Simulation summary

zinc-blende GaSb in F-43m | PBEsol | length of lattice vector a: 6.112 Å | ρ_calc: 5.570 g/cm³ | mean nearest-neighbour (NN) spacing: 2.647 Å | minimum first-shell coordination distance d_min of Sb: 2.647 Å | maximum first-shell Sb–neighbour separation r_max: 2.647 Å [experiment: a = 6.095 Å (zincblende), density = 5.6137 g/cm³ (single crystal, 298 K)]
VPd in No. 123 | r2SCAN | fractional change in magnetic moment per fractional change in volume: 2.89 | bulk modulus (K): 144 GPa
caesium lithium sulphate in No. 62 | r²SCANh | calculated smallest direct gap: 7.00 eV
Cr5Se6S2 in P-3m1 | r2SCAN | Cr 3d partial density of states at the Fermi level per eV per Cr atom: 0.20 | Se 4p partial density of states at the Fermi level per eV per Se atom: 0.28 | S 3p partial density of states at the Fermi level per eV per S atom: 0.42
Zr2Ir in No. 140, [100], [001] shear strain component = +1.5% | PBEsol | minimum optical phonon frequency ω_min at the Γ point (imaginary modes negative): 73.40 cm^-1
Mn3WN4 in No. 215 | HSE06 | calculated energy gap: 2.0 eV
BaZnS2 in Pnma, electrons | r²SCAN+SOC | Seebeck coefficient (1e+18 cm⁻³ doping, 300 K): -401 μV K⁻¹ | Seebeck coefficient (1e+19 cm⁻³ doping, 300 K): -211 μV K⁻¹ | Seebeck coefficient (1e+20 cm⁻³ doping, 300 K): -69 μV K⁻¹
Ti2MnIr2CuGa2 in No. 115 | r2SCAN | principal component of the electric field gradient at the titanium site: 0.87 ×10²¹ V/m² | titanium electric field gradient (EFG) asymmetry parameter: 0.80 | Ti quadrupolar coupling magnitude: 5.20 MHz | highest zero-field quadrupole resonance frequency of the Ti nuclei: 1.04 MHz | principal component of the electric field gradient at the manganese site: -0.60 ×10²¹ V/m²
KTl2PaS4 in No. 10 | r²SCAN+rVV10 shifted to the HSE06 gap | calculated blueshift of the absorption onset from the bandgap: 0.83 eV | direct-transition absorption onset at α = 10 × 10⁴ cm⁻¹: 3.12 eV | α at 589 nm (direct transitions only): 0.043 per μm | photovoltaic efficiency limit of a 0.5 μm film from direct optical transitions: 9.5 %
Al4P3As in No. 166 | HSE12s | minimum optical phonon frequency ω_min at the Γ point (imaginary modes negative): 82.34 cm^-1
MnPd3Cu3 in No. 176 | r2SCAN | principal component of the electric field gradient at the manganese site: 1.93 ×10²¹ V/m² | manganese electric field gradient (EFG) asymmetry parameter: 0.00 | Mn quadrupolar coupling magnitude: 15.4 MHz | highest zero-field quadrupole resonance frequency of the Mn nuclei: 4.61 MHz | principal component of the electric field gradient at the palladium site: 3.74 ×10²¹ V/m² | palladium electric field gradient (EFG) asymmetry parameter: 0.35
Fe6BSi2 in No. 189 | r2SCAN | ρ_calc: 6.928 g/cm³ | mean nearest-neighbour (NN) spacing: 2.249 Å | length of lattice vector a: 6.155 Å | lattice parameter c: 2.937 Å | average distance from Si to its 9 nearest neighbors: 2.402 Å
Sr7GeN6 in Pbcn, C on N's site, site 8d at 0.04 0.4 0.36 | HSE06 | (+/0) level relative to the valence band maximum: 0.65 eV | (+/0) level's depth below the conduction band minimum: 1.51 eV | (0/-) level relative to the valence band maximum: 1.40 eV | (0/-) level's depth below the conduction band minimum: 0.75 eV
NbWS3Se, neutral antisite sulfur on the selenium sublattice (SSe) in a sheet, 36-atom supercell | PBEsol | electronic density of states near the Fermi level (within about 0.4 eV): 0.454 states/eV per atom
(011)-oriented nickel thiophosphate surface in No. 12, terminated by S over S, NiP and S, from the bulk band edges | r²SCAN+rVV10 | CBM depth below vacuum: 4.7 eV
La2CuS4 in No. 14 | r²SCAN+SOC | S (undoped, highest-σ direction, 900 K): 54 μV K⁻¹ | intrinsic S at T = 900 K along the principal axis with the second-largest σ: 483 μV K⁻¹ | Seebeck coefficient α without doping (third most conductive axis, T = 900 K): -281 μV K⁻¹
Zr5CSb3 in No. 193 | r2SCAN | bulk modulus B0: 123 GPa
BaMnPtO6 in P312, neutral O vacancy, 27-atom cell | r²SCAN+rVV10 | total spin moment per cell: 5 μB | largest atomic spin magnetic moment: 2.413 μB
amorphous Hf53Al36Sr11 oxide | r²SCAN with HSE06's shift (remark: a learned potential made the glass) | calculated E_Tauc: 5.637 eV | index of refraction at 633 nm: 1.911
NbPt2 in Fd-3m | r2SCAN | minimum optical phonon frequency ω_min at the Γ point (imaginary modes negative): -68.51 cm^-1
K3LuGe2O7 in P63/mmc | r2SCAN | K 3p electron count per atom (filled states): 6.0 | occupied K 3p band centre relative to the VBM: -11.99 eV | Lu 5d electron count per atom (filled states): 1.3 | occupied Lu 5d band centre relative to the VBM: -2.34 eV | Lu 4f electron count per atom (filled states): 14 | occupied Lu 4f band centre relative to the VBM: -1.20 eV
Mg3In6Ga2 in No. 139 | r2SCAN | hyperbolic spectral bandwidth Δ(ħω): 0.00 eV | ⟨ε2^inter⟩ (800–2500 nm): 45
Sr8Ir4CoPt3 in No. 160 | LDA (remark: doubtful: it includes the strain energy of another functional's geometry) | heat of formation: -0.3 eV/atom
Pd5Cu6Zn in No. 71 | r2SCAN | R(450 nm): 56 % | R(550 nm): 61 % | R(633 nm): 65 % | R(650 nm): 65 %
Rb2Na(O2)4 in No. 12 | r2SCAN | calculated energy gap: 0.0 eV
Pt2AuZn3 in P4/mmm | r2SCAN | C11: 248 GPa | C12: 126 GPa | C13: 147 GPa | C33: 191 GPa | C44: 55.7 GPa | C66: 51.6 GPa
Na2HgGeSe4 in I-4, (101) surface | r2SCAN | surface energy γ: 0.2 J/m²
beta1-NiZn in No. 123 | r2SCAN | electron-phonon coupling strength: 0.13 | proportion of the total e-ph coupling strength λ carried by the three lowest-lying branches: 72 % | SC transition temperature (Tc): 0.00 K | anisotropic superconducting transition temperature: 0.00 K | γ (with electron-phonon mass enhancement): 1.4 mJ/(K² mol of formula units) | N_↑(EF) + N_↓(EF): 0.27 per eV per atom
Bi2Sn3Te6 in No. 160 | r²SCAN+rVV10 | colour parameter L*: 83 | a*: -1 | b*: -5 | C*ab: 5
Sc4N2SbTe in P-6m2 | PBEsol | minimum optical phonon frequency ω_min at the Γ point (imaginary modes negative): 68.23 cm^-1 | phonon-limited basal-plane resistivity at 300 K: 33.41 μΩ-cm | e-ph coupling constant: 0.725 | electronic MFP λe (T = 300 K): 3.514 nm
BaNb10SiO19 in No. 173 | r2SCAN | me* in the ab plane: 14 mₑ | me* along c: 7.3 mₑ
(-111)-oriented hafnium titanate surface in No. 2, terminated by O over O and O | r2SCAN | ESS − EV (filled surface states): 0.23 eV | mean in-plane tensile surface stress: 2.7 N/m